Computed values

DFT (r2SCAN) gives Fe4Pd15Ag [P4/mmm] a formation energy per atom of -0.13 eV atom⁻¹.
DFT (PBEsol) gives BiInLaSb [P2₁/m, No. 11] a ρ(300 K) with SOC for 8 nm × 8 nm wire of 54.0 μΩ-cm.
r²SCAN+U predicts that VAlO₃ [Pnma, No. 62] has a ratio of bulk to shear moduli (K/G) of 1.81, a longitudinal sound velocity v_L of 9.43 km/s, a shear wave velocity of 5.32 km/s, an average elastic wave velocity v_m of 5.92 km/s, a Θ_D of 851 K and a κ_ph,min of 2.6 W/(m K).
DFT (r2SCAN) predicts that Ni₃Ce₇ [P6₃mc, No. 186] has a real dielectric function ε_1(633 nm) of -6.1 and an ε_2 at 633 nm of 22.
r²SCAN shifted to the HSE06 gap gives AuPdAgF₆ [P4₂nm, No. 102] a theoretical E_onset − E_g of 0.05 eV, an absorption threshold for vertical transitions at α = 10 μm⁻¹ of 1.49 eV, an α at 589 nm (direct transitions only) of 68 per μm and an ideal PCE at 0.5 μm absorber thickness (direct transitions only) of 31.7 %.
DFT (PBEsol) predicts that HgCd₃Se₂Te₂ [P3m1, No. 156] has a bulk modulus B of 46 GPa.
DFT (r2SCAN) predicts that a (213̄1) slab of Ca₄Ba₃H₁₂BrCl [P6̄, No. 174] has a surface energy γ of 0.49 J m⁻².
DFT (PBEsol) gives the neutral Ti_Ir defect in GaZn₂Ir₄Ti [P4/mmm, No. 123] (32-atom cell) a density of states within about 0.4 eV of the Fermi energy of 0.323 states/eV per atom.
r²SCAN+rVV10 gives BaHfZnAs3 [P21/m] a maximum ρλ over the transport axes of 98.3 ×10⁻¹⁶ Ω m².
DFT (r2SCAN) gives PbCuSm [P6₃mc, No. 186] (remark: 4f levels left out) a theoretical band gap of 0.00 eV.
DFT (r2SCAN) gives K₆Se₂O₉ [P4₁2₁2, No. 92] an atomic volume of 16.9 A^3/atom.
PBEsol+DMFT gives InNiMg [I4mm, No. 107] a maximum dynamically screened moment of a d shell in the paramagnetic state of 0.050 Bohr magnetons, a maximum instantaneous local moment of a d shell of 0.898 Bohr magnetons and a m*/m_band of 1.185.
r²SCAN+rVV10 shifted to the HSE06 gap predicts that TlCsO [C2/m, No. 12] has a refractive index n at 47° from [100] (λ = 589 nm) of 2.35, a 589 nm refractive index for polarization 31° off the c-axis of 2.37 and a refractive index along the b axis at 589 nm of 2.41.
hybrid DFT (HSE06) gives the V_O defect in WBa₂O₃F₄ [Cc, No. 9] (site 4a at 0.06 0.41 0.18) (remark: further charges may be stable) an ε(2+/+) − E_v of 3.52 eV, an E_c − ε(2+/+) of 1.78 eV, an ε(+/0) − E_v of 4.90 eV and a donor ionization energy (+/0) of 0.39 eV.
DFT (r2SCAN) predicts that Ir4Ag2B3 [Amm2] has a D(E_F) of 0.30 per eV per atom.
DFT (r2SCAN) predicts that TlSc₃B₄O₁₂ [R32, No. 155] (at 300 K) has a phonon frequency below which 50% of the heat is carried of 91 1/cm and a phonon frequency below which 90% of the heat is carried of 285 1/cm.
r²SCAN with HSE06 band edges predicts that the N_O defect in Ba₂P₂TeO₉ [P1̄, No. 2] (site 2i at 0.47 0.7 0.81) has a zero-phonon line for electron capture in charge state 0 of 3.55 eV, an E_rel (e⁻ capture at q = 0) of 1.44 eV, an average phonon energy ⟨ħω⟩ for electron trapping at a defect of charge 0 of 65 meV, a HR factor S, lower limit (e⁻ capture, charge state 0) of 22.2, a classical activation energy for non-radiative electron capture by a centre of charge 0 of 0.77 eV and a peak photon energy emitted if electron capture by the 0 charge state is radiative of 2.11 eV.
DFT (PBEsol) predicts that Ba₃SiS₅ [I4/mcm, No. 140] has a minimum optical phonon frequency ω_min at the Γ point (imaginary modes negative) of 45.22 1/cm, an ε_∞ (isotropic average) of 5.535, a polarization-averaged long-wavelength refractive index of 2.353 and a signed birefringence (n_ε − n_ω) of 0.020.
r²SCAN shifted to the HSE06 gap predicts that layered double perovskite SnCuLa₂O₆ has an absorption threshold for vertical transitions at α = 1 μm⁻¹ of 3.39 eV, a theoretical E_onset − E_g of 0.09 eV, an absorption threshold for vertical transitions at α = 10 μm⁻¹ of 3.59 eV, an α at 589 nm (direct transitions only) of 0.00 per μm and an ideal PCE at 0.5 μm absorber thickness (direct transitions only) of 1.7 %.
r²SCAN+D3(BJ) gives Hf4ZrS10 [C2/m] (+1.5% shear strain between [010] and [001]) a theoretical E_g (direct) of 1.305 eV.
DFT (r2SCAN) gives Al₃InAsSb₃ [Cm, No. 8] (at 1 GPa) a minimum optical phonon frequency ω_min at the Γ point (imaginary modes negative) of 40.71 1/cm.
DFT (r2SCAN) predicts that Mg₂YLa₄ [R3̄m, No. 166] has a ⟨q_Bader⟩(La) of 0.23 e, a ⟨q_Bader⟩(Y) of 0.86 e and a ⟨q_Bader⟩(Mg) of -0.89 e.
DFT (r2SCAN) gives Rh₃V [P6₃/mmc, No. 194] an occupation n_3d per V atom of 3.8, a centroid of the occupied V 3d PDOS (E_F = 0) of -2.23 eV, an occupation n_4d per Rh atom of 8.2 and a centroid of the occupied Rh 4d PDOS (E_F = 0) of -3.25 eV.
DFT (r2SCAN) predicts that InNiGd [P6̄2m, No. 189] has a N_5d(E_F) of Gd in states/(eV·Gd atom) of 0.63, a N_4f(E_F) of Gd in states/(eV·Gd atom) of 0.042, a N_3d(E_F) of Ni in states/(eV·Ni atom) of 0.43, a N_5s(E_F) of In in states/(eV·In atom) of 0.024 and a N_5p(E_F) of In in states/(eV·In atom) of 0.52.